Crystal; Symmetry; Functional; Remark; Result
Ba2LaCu3O7; Pmmm; MACE-MPA-0 (machine-learned potential); -; "unit cell volume 185.4 Å³; number of formula units Z 1; volume per atom 14.26 Å³"
Y2Te3; C2/m; r²SCAN+rVV10; -; "unit cell volume 698.0 Å³; number of atoms in the cell 20; volume per atom 34.90 Å³"
PbTiO3; R3m; MACE-MPA-0 (machine-learned potential); -; "unit cell volume (hexagonal axes) 195.3 Å³; number of atoms in the cell 15"
Fe₂Pt₃Pd₃; P4mm, #99; PET-OMat-S (machine-learned potential); -; "unit cell volume 118.3 Å³; number of formula units Z 1; volume per atom 14.78 Å³"
KNbO3; P4mm; PET-OMat-S (machine-learned potential); -; "unit cell volume 68.64 Å³; number of formula units Z 1"
BeI₂; I4₁/acd, #142; AM05; it relaxed far from the starting structure; unit cell volume (96 atoms) 3781 Å³
PbPSe₃; P2₁/c, #14; PET-OMat-S (machine-learned potential); -; unit cell volume (Z = 4) 550.4 Å³
RbAlO₂; I-42d, #122; mBEEF; -; "unit cell volume 251.1 Å³; number of atoms in the cell 16; volume per atom 15.69 Å³"